W4Al3B4 (space group Immm) | r2SCAN+rVV10 | formation energy: -0.25 eV/atom
WRu7 (space group P-6m2) | DFT-r2SCAN | unscreened plasma energy of free electrons: 5.96 eV | least unscreened plasma energy over polarisations: 5.72 eV | lowest plasmon: 10.91 eV | plasmonic quality −ε1/ε2 at 633 nm: 0.02 | sunlight absorbed by an opaque piece: 30 % | daylight through a 10 nm film: 7 %
V3MnRu4 (space group R-3m) | DFT-r2SCAN | shear modulus: 115 GPa | Young's modulus: 298 GPa | Poisson ratio: 0.30 | density: 9.47 g/cm³ | hydrostatic bulk modulus: 251 GPa | universal anisotropy index: 0.02
Sc2Se3 (space group R-3) | PET-OMAD-S (machine-learned potential) | shear modulus (Hill average): 32.02 GPa | Young's modulus (Hill average): 77.65 GPa | elastic constant C11: 88.65 GPa | elastic constant C12: 22.42 GPa | elastic constant C13: 25.43 GPa | elastic constant C33: 81.61 GPa
Mg3GeTe4 (space group I-42m) | r2SCAN+rVV10 | mean electron effective mass: 0.50 m_e
Ti5Fe4Ga (space group P4/mmm) | DFT-r2SCAN | colour CIELAB (L*): 76 | colour CIELAB (a*): 1 | colour CIELAB (b*): 2 | colour CIELAB (C*): 2
Mg2Cu4Zn3 (space group C2/m) | DFT-r2SCAN | nearest neighbours (Cu–Zn): 2.46 Å | nearest neighbours (Mg–Cu): 2.60 Å
Li2Pd (space group P6/mmm), holes | HSE06 with spin–orbit coupling | Seebeck coefficient at 300 K (doping 1e+18 per cm³): -3 μV/K | Seebeck coefficient at 300 K (doping 1e+19 per cm³): -3 μV/K | Seebeck coefficient at 300 K (doping 1e+20 per cm³): -3 μV/K | Seebeck coefficient at 300 K (doping 1e+21 per cm³): -3 μV/K
Ce2Co15Al2 (space group R-3m) | DFT-r2SCAN | states at the Fermi level: 0.74 per eV per atom
YPtZnAl2 (space group I4mm) | DFT-r2SCAN | interband ε2 (0.5 eV): 48 | interband ε2 (0.75 eV): 57 | interband ε2 (1 eV): 35 | interband ε2 (1.25 eV): 29 | interband ε2 (1.5 eV): 19 | interband ε2 (2 eV): 13
glassy SiGeNaOx (Si:Ge:Na = 56:23:21) | r2SCAN+rVV10 (remark: a learned potential made the glass; this method failed its lab check; its conductivities tend to be low) | Allen-Feldman thermal conductivity (600 K): 0.798 W/(m K)
Na5Ce3Se8 (space group R-3m) | r2SCAN+rVV10 | plasma frequency: 0.12 eV | rms Fermi velocity: 0.10 ×10⁵ m/s | resistivity times mean free path: 419 ×10⁻¹⁶ Ω m² | lowest plasma frequency: 0.01 eV | highest plasma frequency: 0.14 eV | resistivity times mean free path along best axis: 283 ×10⁻¹⁶ Ω m²
K2AgIrCl6 (space group P-3m1) | DFT-HSE06 | calculated band gap: 3.48 eV
Na2Ag3Cl8 (space group C2/m) | r2SCAN+rVV10 | mean phonon frequency (Na): 135 cm-1 | mean phonon frequency (Ag): 107 cm-1 | mean phonon frequency (Cl): 147 cm-1
Sr2FeNbO6 (space group P4/mmm) | DFT-HSE06 | sizes of the largest moments within atomic spheres (Fe): 4.01 μB
Ag3NSeO3 (space group R3c), S on N's site, in equilibrium with the phases into which the crystal would decompose | r2SCAN with HSE06 band edges | formation energy with Fermi level in mid gap: 2.19 eV
CdGaAlSe4 (space group I-4) | r2SCAN+rVV10 | distance to the next valence band: 0.00 eV
Na4Rh3IrS8 (space group R-3m) | DFT-r2SCAN | electron density of states mass: 1.0 m_e | effective density of conduction states at 300 K: 2.6e+19 per cm³ | distance to the next conduction band: 0.07 eV | hole mass: 1.5 m_e | hole density of states mass: 6.2 m_e | effective density of valence states at 300 K: 3.9e+20 per cm³
BaLaPd2Zn2 (space group P-3m1) | DFT-r2SCAN | electrons per atom (filled shells, Pd 4d): 9.5 | band centre from the Fermi level (filled shells, Pd 4d): -3.08 eV | electrons per atom (filled shells, Zn 3d): 10 | band centre from the Fermi level (filled shells, Zn 3d): -7.45 eV
ReAg8 (space group I4/mmm) | DFT-PBEsol | calculated band gap: 0.00 eV
C15H15N3O5 (space group P-1) | r2SCAN+rVV10 | electrons per atom (filled shells, C 2p): 2.6 | band centre from the valence band top (filled shells, C 2p): -4.87 eV | electrons per atom (filled shells, H 1s): 0.6 | band centre from the valence band top (filled shells, H 1s): -5.61 eV | electrons per atom (filled shells, O 2p): 4.6 | band centre from the valence band top (filled shells, O 2p): -3.28 eV
spinel CdIn2O4 (space group Fd-3m), +0.5% uniaxial strain along [001] | DFT-PBEsol | lowest optical phonon at the zone centre (negative if imaginary): 81.94 cm⁻¹
In2Se3-tet/SnSe bilayer | HSE06 with r2SCAN's spin-orbit shift | calculated lower sheet's gap: 1.510 eV | calculated upper sheet's gap: 1.504 eV
AuAg2 (space group C2/m) | HISS | calculated band gap: 0.00 eV